With DFT-r2SCAN, we obtain for NaCa2TcH6 in Fm-3m an average Na Bader charge of 0.80 e, an average Ca Bader charge of 1.47 e, an average Tc Bader charge of 0.10 e and an average H Bader charge of -0.64 e. With DFT-r2SCAN, we obtain for cubic CaPtSi in P213 a density of states at the Fermi level with spin-orbit coupling of 0.17 per eV per atom and an atomisation energy per atom including spin-orbit effects of 5.01 eV/atom. Calculations on GaSe2 in P1 with r²SCAN+SOC (remark: The undoped crystal's own electrons and holes change the coefficient by 10 μV/K or more up to 10¹⁸ per cm³ at 900 K, and the second set's often at heavier doping and lower temperature too. Those values hang on the gap, and on giving electrons and holes the same relaxation time. r2SCAN usually makes a gap too narrow. HSE06 gives these bands a gap of 1.57 eV) yield an undoped Seebeck coefficient at 600 K in the density-of-states scattering model of -779 uV/K and an undoped Seebeck coefficient at 900 K in the density-of-states scattering model of -521 uV/K. Calculations on cubic ZrPt7 in Fm-3m with DFT-HSE06 yield a calculated band gap of 0.00 eV. Calculations on GaCrGeO6 in P42nm with r²SCAN+U yield an rms atomic displacement of gallium per Cartesian direction at 298 K of 0.062 Å, an rms atomic displacement of chromium per Cartesian direction at 298 K of 0.058 Å, an rms atomic displacement of germanium per Cartesian direction at 298 K of 0.057 Å and an rms atomic displacement of oxygen per Cartesian direction at 298 K of 0.066 Å. With DD-RSH-CAM, we obtain for interstitial H in CdZnS2 in Pna21 a (+/−) thermodynamic transition level above the valence band edge of 2.61 eV and a (+/−) thermodynamic transition level below the conduction band edge of 0.72 eV. With r²SCAN+rVV10, we obtain for rhombohedral Tl3ZrSb3S8 in R-3m an E_form of -0.67 eV/atom. With r²SCAN with HSE06 band edges, we obtain for Ni_Mg in tetragonal Ca2Mg2GeSi in P4mm (under the most favorable growth conditions for the defect) a formation energy at the VBM for charge state +2 of 2.37 eV, a formation energy at the VBM for charge state +1 of 1.76 eV, a formation energy at the VBM for charge state 0 of 1.53 eV, a formation energy at the VBM for charge state -1 of 1.60 eV and a formation energy at the VBM for charge state -2 of 1.96 eV. With DFT-r2SCAN, we obtain for cubic Tl2Ta2O7 in Fd-3m an interband part of Im ε(ω) at a photon energy of 3 eV of 3.9 and an interband part of Im ε(ω) at a photon energy of 5 eV of 8.5. With GW (G0W0@HSE06), we obtain for monoclinic SrMg5Se6 in C2/m a calculated band gap of 3.65 eV. With DFT-r2SCAN, we obtain for TiPtSi in P63mc an a of 4.119 Å and a unit-cell edge length c of 6.271 Å. Calculations on MgSc2Te4 in Fd-3m (at 600 K) with r²SCAN+rVV10 yield a cutoff frequency for 50% of the phonon heat transport of 29 cm⁻¹ and a cutoff frequency for 90% of the phonon heat transport of 75 cm⁻¹. Calculations on tetragonal Sc2O2Se in I4/mmm with DFT-r2SCAN yield a cell volume per atom of 14.8 Å3/atom. Calculations on holes in Ba5Sb2OSe in P4/mmm with HSE06+SOC yield a Seebeck coefficient at 900 K and a carrier concentration of 1e+18 cm⁻³ of 505 uV/K, a Seebeck coefficient at 900 K and a carrier concentration of 1e+19 cm⁻³ of 321 uV/K, a Seebeck coefficient at 900 K and a carrier concentration of 1e+20 cm⁻³ of 145 uV/K and a Seebeck coefficient at 900 K and a carrier concentration of 1e+21 cm⁻³ of 68 uV/K. Calculations on tetragonal GdCuAs2 in P4/nmm with DFT-PBEsol yield a current-weighted MFP at 300 K of 9.1 nm and an abs((j_↑ − j_↓)/(j_↑ + j_↓)) of 0.0 %. Calculations on rhombohedral Ti2AlC in R-3m with DFT-PBEsol yield a ρλ perpendicular to the c-axis of 12.98 10⁻¹⁶ Ω m², an out-of-plane (c-axis) ρλ product of 57.27 10⁻¹⁶ Ω m² and an energy relative to the P63/mmc phase of 44.97 meV per atom. Calculations on orthorhombic V4MoCr3 in Pmmm with DFT-r2SCAN yield an E_form of 0.01 eV/atom. With r²SCAN+rVV10, we obtain for C13H17NO4S in P21 a Vzz(N) of -10.8 ×10²¹ V/m², an asymmetry parameter of the electric field gradient at N of 0.33, a N quadrupolar coupling magnitude of 5.32 MHz, a highest nuclear quadrupole resonance frequency of nitrogen of 4.43 MHz, a Vzz(S) of 6.24 ×10²¹ V/m² and an asymmetry parameter of the electric field gradient at S of 0.68. With r²SCAN+U, we obtain for trigonal MgMnSnF6 in P312 (remark: has imaginary modes) a largest imaginary phonon frequency of -28 cm⁻¹, a maximum phonon wavenumber of 506 cm⁻¹ and an ωLO,max at Γ of 506 cm⁻¹. With DFT-r2SCAN, we obtain for UMnAl2 in Cmcm an unscreened free-carrier plasma energy ħω_p of 2.52 eV, a smallest principal Drude plasma energy ħω_p of 2.08 eV, a lowest bulk plasmon energy of 15.54 eV, a solar absorptance αs (opaque) of 48 %, a visible transmittance T_vis at a film thickness of 10 nm of 20 % and a hyperbolic window width of 0.00 eV. Calculations on trigonal BaCrAsO6 in P312 with r²SCAN+U yield a shear modulus G of 45.4 GPa, an elastic modulus (E) of 120 GPa, a negative ratio of transverse to axial strain of 0.32, a crystallographic density Dx of 4.89 g/cc, a bulk modulus of 100 GPa and a Ranganathan–Ostoja-Starzewski anisotropy index of 2.0. Calculations on tetragonal AlB4N5 in I-4 (at p = 4 GPa) with DD-RSH-CAM yield a calculated band gap of 6.14 eV. With r²SCAN+rVV10, we obtain for the (001) surface of orthorhombic Ba6BiSe4 in Cmcm (terminated by a half-occupied layer of BaBi over Ba) a Δz of surface Ba (positive away from the slab center) of 0.07 Å and a Δz of surface Bi (positive away from the slab center) of -0.65 Å. Calculations on Sr4AgGa3 in Pmm2 with DFT-r2SCAN yield a Vzz(Ag) of -9.79 ×10²¹ V/m² and an asymmetry parameter of the electric field gradient at Ag of 0.40. With r²SCAN+SOC, we obtain for tetragonal Ba3BN3 in P4/mmm (remark: The undoped crystal's own electrons and holes change the coefficient by 10 μV/K or more up to 10¹⁸ per cm³ at 600 K and up to 10¹⁹ at 900 K, and the second set's often at heavier doping and lower temperature too. Those values hang on the gap, and on giving electrons and holes the same relaxation time. r2SCAN usually makes a gap too narrow. HSE06 gives these bands a gap of 1.31 eV) an intrinsic conductivity per unit relaxation time (σ/τ) at T = 600 K of 0.0045 ×10¹⁸ per Ω m s and an intrinsic conductivity per unit relaxation time (σ/τ) at T = 900 K of 0.10 ×10¹⁸ per Ω m s. With HISS, we obtain for triclinic SrCaIrAuIn4 in P1 a density of states within about 0.4 eV of the Fermi energy of 0.359 states/eV per atom. Calculations on the (10-10) surface of hexagonal La2Pd6P3 in P-62m with DFT-r2SCAN yield a specific surface energy of 1.08 J/m2. With r²SCAN with HSE06 band edges, we obtain for In_Al in monoclinic InAl7N8 in Cm (Wyckoff position 2a at (0.09, 0, 0.67), chemical potentials set by the host's decomposition phases) a ΔHf (EF = E_VBM + Eg/2) of 0.28 eV. Calculations on KCu2Sc3Se6 in C2/m with DFT-r2SCAN yield an occupied Se 4p band center relative to the valence band maximum of -2.94 eV. Calculations on monoclinic LaNi3CuAl in P2/m with DFT-r2SCAN yield an E_form of -0.37 eV/atom. Calculations on AuGa2 in Fm-3m with DFT-r2SCAN yield a ħω_p of 7.7 eV, a Fermi-surface rms of the electron group velocity of 1.22 ×10⁶ m/s, an ω_log of 8.8 meV, a λ-weighted rms phonon frequency √⟨ω²⟩ of 13 meV, an electron-phonon coupling constant λ times mean square phonon energy of 96 meV² and a median phonon energy weighted by α²F(ω)/ω of 9.1 meV. Calculations on monoclinic PbAl2I2Br6 in C2/m with r²SCAN shifted to the HSE06 gap+SOC yield a direct absorption onset at α = 1 μm⁻¹ of 3.24 eV, a calculated absorption edge offset above Eg of 0.09 eV, a direct absorption onset at α = 10 μm⁻¹ of 3.98 eV, a direct contribution to the absorption coefficient at 589 nm of 0.00 per μm and an ideal PCE at 0.5 μm absorber thickness (direct transitions only) of 2.6 %.